First-principles data

cubic NaTl$_{2}$CrF$_{6}$ in Fm$\bar{3}$m was studied in r²SCAN+U, where its vibrational contribution to the entropy at 50 K equals 54 J/(mol K), its vibrational contribution to the entropy at 100 K equals 127 J/(mol K), its vibrational contribution to the entropy at 200 K equals 243 J/(mol K), its vibrational contribution to the entropy at 298 K equals 327 J/(mol K), its vibrational contribution to the entropy at 600 K equals 489 J/(mol K) and its vibrational contribution to the entropy at 1000 K equals 614 J/(mol K).

Within PBEsol+DMFT, tetragonal HfTaMn$_{2}$ in P4/mmm is found to have a Sommerfeld parameter γ of 11.728 mJ/(mol K²).

Within PBEsol+DMFT, tetragonal Co$_{2}$HfSiGe in P4/mmm (2 + 2 superlattice) is found to have a Sommerfeld parameter γ of 8.490 mJ/(mol K²).

monoclinic CsCo$_{2}$P$_{6}$O$_{18}$ in C2/m was studied in r²SCAN+U, where its hull distance equals 0.0 meV/atom, its density of states at the Fermi energy equals 0.21 per eV per atom, its unenhanced Sommerfeld coefficient γ equals 13.5 mJ/(mol K²) and its D$_{calc}$ equals 3.11 g cm⁻³.

tetragonal Rh$_{8}$Pd in I4/mmm was studied in PBEsol+DMFT, where its Sommerfeld parameter γ equals 36.117 mJ/(mol K²).

hexagonal AmTiSi$_{3}$O$_{9}$ in P$\bar{6}$c2 was studied in r²SCAN+U, where its hull distance equals 39 meV/atom, its density of states at the Fermi energy equals 0.32 per eV per atom, its unenhanced Sommerfeld coefficient γ equals 10.6 mJ/(mol K²), its D$_{calc}$ equals 4.79 g cm⁻³ and its formation energy E$_{f}$ calculated with spin–orbit coupling (SOC) equals -3.165 eV/atom.

orthorhombic Ru$_{2}$Ni$_{3}$Al$_{3}$Si$_{2}$ in Amm2 (+2% biaxial strain in the (001) plane) was studied in PBEsol+DMFT, where its Sommerfeld parameter γ equals 7.29 mJ/(mol K²).

tetragonal TaVSi$_{4}$ in P4/nmm (2 + 2 superlattice) was studied in PBEsol+DMFT, where its Sommerfeld parameter γ equals 5.118 mJ/(mol K²).

Tl3U2TiSe6 in C2/m was studied in r²SCAN+rVV10, where its hull distance equals 33 meV/atom, its cohesive energy equals 4.47 eV/atom, its density of states at the Fermi energy equals 0.24 per eV per atom, its unenhanced Sommerfeld coefficient γ equals 6.7 mJ/(mol K²), its D$_{calc}$ equals 8.04 g cm⁻³ and its formation energy E$_{f}$ calculated with spin–orbit coupling (SOC) equals -1.078 eV/atom.

orthorhombic Sc$_{3}$GeSe$_{2}$ in Immm was studied in r²SCAN, where its vibrational contribution to the entropy at 50 K equals 12.6 J/(mol K), its vibrational contribution to the entropy at 100 K equals 55.2 J/(mol K), its vibrational contribution to the entropy at 200 K equals 133.8 J/(mol K), its vibrational contribution to the entropy at 298 K equals 187.8 J/(mol K), its vibrational contribution to the entropy at 600 K equals 288.6 J/(mol K) and its vibrational contribution to the entropy at 1000 K equals 364.8 J/(mol K).

Within r²SCAN+rVV10, pilsenite (Bi$_{4}$Te$_{3}$) is found to have a C$_{V}$,m at 50 K of 114.8 J/(mol K), a C$_{V}$,m at 100 K of 155.4 J/(mol K), a C$_{V}$,m at 200 K of 169.4 J/(mol K), a C$_{V}$,m at 298 K of 172.2 J/(mol K), a C$_{V}$,m at 600 K of 174.3 J/(mol K) and a C$_{V}$,m at 1000 K of 174.3 J/(mol K).

BaVAs2O8 in P21/c was studied in r²SCAN+U, where its C$_{V}$,m at 50 K equals 49 J/(mol K), its C$_{V}$,m at 100 K equals 104 J/(mol K), its C$_{V}$,m at 200 K equals 176 J/(mol K), its C$_{V}$,m at 298 K equals 218 J/(mol K), its C$_{V}$,m at 600 K equals 270 J/(mol K) and its C$_{V}$,m at 1000 K equals 288 J/(mol K).

Within r²SCAN, orthorhombic TiOsSi in Ima2 is found to have a hull distance of 0.0 meV/atom, a cohesive energy of 6.66 eV/atom, a density of states at the Fermi energy of 0.28 per eV per atom, an unenhanced Sommerfeld coefficient γ of 1.98 mJ/(mol K²), a D$_{calc}$ of 10.35 g cm⁻³ and a formation energy E$_{f}$ calculated with spin–orbit coupling (SOC) of -0.830 eV/atom.

Within r²SCAN, tetragonal Ag$_{4}$SnSe$_{5}$ in I4/m is found to have a hull distance of 32 meV/atom, a cohesive energy of 2.93 eV/atom, a density of states at the Fermi energy of 0.32 per eV per atom, an unenhanced Sommerfeld coefficient γ of 7.4 mJ/(mol K²), a D$_{calc}$ of 7.21 g cm⁻³ and a formation energy E$_{f}$ calculated with spin–orbit coupling (SOC) of -0.190 eV/atom.

Au2Cu in I4/mmm was studied in r²SCAN, where its minimum optical phonon frequency ω$_{min}$ at the Γ point (imaginary modes negative) equals 70.77 cm^-1, its coefficient of linear expansion at 300 K averaged over the three principal axes equals 16.47 ppm/K, its overall Grueneisen parameter (T = 300 K) equals 2.918, its heat capacity at constant pressure (300 K) equals 76.65 J/(mol K) and its entropy S at T = 298.15 K equals 133.68 J/(mol K).

a-As$_{45}$Se$_{40}$In$_{15}$ was studied in r²SCAN+rVV10 (remark: a learned potential made the glass), where its S$_{vib}$(300 K) equals 4.92 k_B per atom and its zero-point energy equals 25.8 meV/atom.

trigonal Ta$_{2}$RuV$_{2}$N$_{5}$ in P3m1 was studied in PBEsol+DMFT, where its Sommerfeld parameter γ equals 12.20 mJ/(mol K²).

RhZn7 in Fm-3m was studied in PBEsol+DMFT, where its Sommerfeld parameter γ equals 5.832 mJ/(mol K²).

cubic FeRhPtZn in F$\bar{4}$3m was studied in r²SCAN, where its hull distance equals 17 meV/atom, its cohesive energy equals 4.75 eV/atom, its density of states at the Fermi energy equals 0.83 per eV per atom, its unenhanced Sommerfeld coefficient γ equals 7.80 mJ/(mol K²), its D$_{calc}$ equals 12.71 g cm⁻³ and its formation energy E$_{f}$ calculated with spin–orbit coupling (SOC) equals -0.421 eV/atom.

monoclinic CaCrO(PO$_{4}$) in C2/c was studied in r²SCAN+U, where its vibrational contribution to the entropy at 50 K equals 5.6 J/(mol K), its vibrational contribution to the entropy at 100 K equals 26.4 J/(mol K), its vibrational contribution to the entropy at 200 K equals 79.2 J/(mol K), its vibrational contribution to the entropy at 298 K equals 126.4 J/(mol K), its vibrational contribution to the entropy at 600 K equals 236.8 J/(mol K) and its vibrational contribution to the entropy at 1000 K equals 330.4 J/(mol K).

Within r²SCAN, cubic TaCoRuGa in F$\bar{4}$3m is found to have a hull distance of 76 meV/atom, a cohesive energy of 5.89 eV/atom, a density of states at the Fermi energy of 0.32 per eV per atom, an unenhanced Sommerfeld coefficient γ of 3.00 mJ/(mol K²), a D$_{calc}$ of 12.26 g cm⁻³ and a formation energy E$_{f}$ calculated with spin–orbit coupling (SOC) of -0.438 eV/atom.

Within PBEsol+DMFT, rhombohedral In$_{2}$CoNiSn$_{2}$ in R3m is found to have a Sommerfeld parameter γ of 10.086 mJ/(mol K²).

half-Heusler LuPtBi in F-43m was studied in r²SCAN, where its minimum optical phonon frequency ω$_{min}$ at the Γ point (imaginary modes negative) equals 116.9 cm^-1, its coefficient of linear expansion at 300 K averaged over the three principal axes equals 9.678 ppm/K, its overall Grueneisen parameter (T = 300 K) equals 1.801, its heat capacity at constant pressure (300 K) equals 74.46 J/(mol K) and its entropy S at T = 298.15 K equals 131.70 J/(mol K).

tetragonal NiZn$_{3}$ in I4/mmm was studied in PBEsol+DMFT, where its Sommerfeld parameter γ equals 2.772 mJ/(mol K²).